Co2TaGa (P63/mmc) | r2SCAN | total spin moment: 0.00 μB per formula unit
Rb2AgPu3O12 (R-3m) | r2SCAN | total magnetic moment: 1.00 μB per formula unit
TaCrF6 (Fm-3m) | vdW-DF-cx (remark: other calculations of this phase find no net moment) | magnetic moment: 4.58 μB per formula unit
TaHgI6 (C2/m) | r²SCAN+rVV10 | total spin moment: 0.00 μB per formula unit
Cr2BiYO6 (R3) | WC (remark: other calculations of this phase find no net moment) | total spin moment per formula unit: 6.0 μB
Be2BaN2 (I4/mcm) | r²SCAN+rVV10 | total spin moment per formula unit: 0.00 μB
MnTiSi2 (P2_1) | PBEsol | net magnetisation: 0.47 μB per formula unit
Mn2YbGe2 (I4/mmm) | PBEsol (remark: other calculations of this phase find no net moment) | magnetic moment: 4.01 μB/formula unit
InAl5Se8 (C2) | HSEsol | net magnetisation: 0.00 μB per formula unit
MnCs2Cl5Br (I4mm) | r2SCAN (remark: another spin order may be lower) | total magnetic moment: 3.00 μB per formula unit
MnAg2F8 (P-3m1) | r²SCAN+U | total spin moment: 0.00 μB per formula unit
BiLuBr6 (R3) | PBE | net magnetic moment: 0.00 μB/formula unit
Al4Mg5Na2P8 (P1) | r2SCAN | magnetic moment: 0.00 μB/formula unit
MnLaF6 (P4_2/m) | r²SCAN+U | total magnetic moment: 0.00 μB per formula unit
Bi2ThB2O8 (R-3m) | r²SCAN+rVV10 | net magnetisation: 0.00 μB per formula unit
FeLu2KS6 (R-3) | PBEsol (remark: another spin order may be lower) | magnetic moment per formula unit: 2.56 μB